Calculated properties

r²SCAN with HSE06's opening run on a-SiO2/largely crystalline HfO2 with a mixed NaO_x–TbO_x layer (75% Na, 25% Tb) (remark: a learned potential made the glass; 4f levels left out) finished: calculated slab band gap = 4.673 eV